First-principles data

HgInSbTe in R3m by r²SCAN+rVV10 → cell volume V (hexagonal axes, Z = 3) 418.1 Å³
GdCo2Ge2 in I4/mmm by GGA-PBEsol (remark: not the ground state) → unit-cell volume (10 atoms) 154.2 Å³
As₁₆Be₈GaSn₇ in I4̄ by r²SCANh → unit cell volume (64 atoms) 1392 Å³
VReCl6 in Pnnm by r²SCAN+U → unit cell volume 438.1 Å³, number of formula units Z 2, volume per atom 27.38 Å³
BeLiP in P6₃mc by r²SCAN → unit cell volume (6 atoms) 72.00 Å³
Zr5TiSn2 in I4/mmm by HISS → unit cell volume 345.2 Å³, number of atoms in the cell 16
O₃SiTl in P3̄1m by HSE06 → cell volume V (Z = 2) 144.5 Å³
Mn₂O₆Ti in P3̄1m by GGA-PBEsol (remark: not the ground state) → unit-cell volume 84.61 Å³, number of formula units Z 1, volume per atom 9.402 Å³
BiBr₆Li₂Na in R3 by r²SCAN+rVV10 → conventional cell volume (hexagonal axes, 30 atoms) 822.0 Å³
Au₃Eu₃Sb₄ in I4̄3d by PBE+U → cell volume 1101 Å³, number of formula units Z 4
Cu₂O₂Sr in I4₁/amd by PBEsol+D3 → conventional cell volume (20 atoms) 277.1 Å³
BaBiBrO₂ in I4mm by WC → unit cell volume 219.0 Å³, number of atoms in the cell 10